DFT results

YTiF7 (space group P21/c); DFT (r2SCAN); volume of the unit cell: 494.6 Å³; number of atoms in the cell: 36
Zr2Si3C4Ge (space group I-4m2); TM; volume of the unit cell: 285.5 Å³; number of formula units Z: 2
Y3InN4 (space group Pm-3m); PET-OMat-S (machine-learned potential); volume of the unit cell: 115.5 Å³; number of atoms in the cell: 8
Tb3ZrAs4 (space group Cmmm); hybrid DFT (HSE06); volume of the unit cell (16 atoms): 375.4 Å³
Tl4CrPu3S8 (space group R-3m); r2SCAN+rVV10; volume of the unit cell (hexagonal axes): 1212 Å³; number of formula units Z: 3
Ga3AlSb2As2 (space group P-4m2); DFT-PBEsol; volume of the unit cell (8 atoms): 206.0 Å³
MnFeB8 (space group P2/m); MACE-MPA-0 (machine-learned potential); volume of the unit cell (Z = 1): 71.10 Å³; volume per atom: 7.110 Å³
BeMnAl2O6 (space group Pmn21); r2SCAN+U; volume of the unit cell: 172.0 Å³; number of formula units Z: 2
RhSF (space group P3m1); r2SCAN+rVV10; volume of the unit cell (3 atoms): 44.79 Å³
K2SiC23N(PF6)F6 (space group P1); r2SCAN+rVV10; volume of the unit cell (40 atoms): 466.4 Å³
Tl2HgSiSe4 (space group I-42m); DFT (r2SCAN); volume of the unit cell (Z = 2): 443.5 Å³; volume per atom: 27.72 Å³
ordered AlP0.2As0.8 (space group Imm2); WC; volume of the unit cell: 453.2 Å³; number of atoms in the cell: 20; volume per atom: 22.66 Å³